Eu2SiO4 [P21/c] was studied in Boltzmann equation in the hybrid HSE06, where its proportion of lattice thermal conductivity due to interband phonon tunnelling at 300 K (Boltzmann transport, HSE06) equals 23.43 % and its HSE06 average phonon linewidth-to-frequency ratio at 300 K equals 4.1 %. Within Boltzmann equation in the hybrid HSE06, In2SnSe [I-42d] is found to have a proportion of lattice thermal conductivity due to interband phonon tunnelling at 300 K (Boltzmann transport, HSE06) of 3.00 % and an average phonon linewidth-to-frequency ratio at 300 K from the Boltzmann transport equation with HSE06 of 2.10 %. ordered Mg0.75Hg0.25O [Pmn2_1] was studied in Boltzmann equation in the hybrid HSE06, where its proportion of lattice thermal conductivity due to interband phonon tunnelling at 300 K (Boltzmann transport, HSE06) equals 2.78 %, its max/min LTC anisotropy at 300 K (DFT-HSE06 + BTE) equals 1.39, its min. principal κL (300 K, BTE, HSE06) equals 10.20 W m-1 K-1, its average phonon linewidth-to-frequency ratio at 300 K from the Boltzmann transport equation with HSE06 equals 1.12 % and its average lattice thermal conductivity at 300 K (HSE06) equals 11.9 W m-1 K-1.